Simulation summary

Calculations on cubic thallium(I) hexafluorosilicate (Tl2SiF6) (Fm-3m) with HSE06, on the structure from r2SCAN yield an electronic contribution to the relative permittivity at the HSE06 level of 2.46.
With HSE06, on the structure from r2SCAN, we obtain for monoclinic Na2Zn(N3)4 (C2/m) an electronic contribution to the relative permittivity at the HSE06 level of 2.52.
Calculations on monoclinic ZnBe(SeCN)4 (P21) with HSE06, on the structure from r2SCAN yield an electronic contribution to the relative permittivity at the HSE06 level of 2.99.
With HSE06, on the structure from r2SCAN+rVV10, we obtain for orthorhombic MoO3·H2O (Cmc21) an electronic contribution to the relative permittivity at the HSE06 level of 3.74.
In the lab, SrBi2Ta2O9 (Cmc21) shows an electronic permittivity of 5.3. Calculations on Aurivillius-phase SBT (Cmc21) with HSE06, on the structure from r2SCAN yield an electronic contribution to the relative permittivity at the HSE06 level of 4.87.
Calculations on Na5Si(PO4)3 (R32) with HSE06, on the structure from r2SCAN yield an electronic contribution to the relative permittivity at the HSE06 level of 2.40.
With HSE06, on the structure from r2SCAN, we obtain for MgIn2F4 (I4/mmm) an electronic contribution to the relative permittivity at the HSE06 level of 3.85.
Calculations on Cs2PbF4 (I4/mmm) with HSE06, on the structure from r2SCAN yield an electronic contribution to the relative permittivity at the HSE06 level of 2.46.
With HSE06, on the structure from r2SCAN, we obtain for orthorhombic TlClO2 (Cmcm) an electronic contribution to the relative permittivity at the HSE06 level of 3.54.
Calculations on orthorhombic thallium(I) perrhenate (TlReO4) (Cmc21) with HSE06, on the structure from r2SCAN yield an electronic contribution to the relative permittivity at the HSE06 level of 3.20.
Calculations on trigonal Li2ZnSe2 (P3m1) with HSE06, on the structure from r2SCAN yield an electronic contribution to the relative permittivity at the HSE06 level of 5.31.
Calculations on orthorhombic NaSi2P3 (Cmc21) with HSE06, on the structure from r2SCAN+rVV10 yield an electronic contribution to the relative permittivity at the HSE06 level of 8.34.